DFT results

formula	functional	valence offset (film less substrate) [eV]	conduction offset (film less substrate) [eV]
trigonal ZrS₂ (0001) on trigonal SrSb₂O₆ (112̄0)	r2SCAN+rVV10 with HSE06 band edges	1.96	-1.23
P42/mnm SnO2(110) on F-43m SiC(110)	r2SCAN+rVV10 with HSE06 band edges	-1.79	-1.16
I-42d AgInS2(103) on Cm ScAl3N4(010) [wurtzite (11-20)]	r2SCAN+rVV10 with HSE06 band edges	1.31	-2.28
Ia-3 In2O3(100) on I-42m Cu2ZnGeS4(001)	r2SCAN+rVV10 with HSE06 band edges	-2.14	-1.20